{"formula": "Er₂Mg₃Ru", "sg": "P4/mmm", "xc": "r²SCAN", "superconducting critical temperature T_c at μ* = 0.10 without 4f magnetic moments [K]": 0.00, "superconducting critical temperature T_c at μ* = 0.16 without 4f magnetic moments [K]": 0.00}